monoclinic Sr<sub>8</sub>Mg<sub>2</sub>Ag (space group C2/m, No. 12) / DFT-r2SCAN / nearest-neighbour Sr–Ag distance 3.27 Å / nearest-neighbour Sr–Mg distance 3.56 Å
monoclinic Sc<sub>8</sub>Ni<sub>2</sub>Ru (space group C2/m, No. 12) / DFT-r2SCAN / nearest-neighbour Sc–Ni distance 2.48 Å / nearest-neighbour Sc–Ru distance 2.74 Å